DFT results

a-W36Si14N50 (at.%) by DFT (r2SCAN) (remark: a learned potential made the glass; not converged) -> absolute Seebeck coefficient at 300 K 8.3 μV/K
Ni65Ti35 amorphous alloy (at.%) by DFT (r2SCAN) (remark: a learned potential made the glass; some cells are partly ordered; not converged) -> absolute Seebeck coefficient at 300 K 4.1 μV/K
W57Mo12B31 amorphous alloy (at.%) by DFT (r2SCAN) (remark: a learned potential made the glass; not converged) -> absolute Seebeck coefficient at 300 K 0.8 μV/K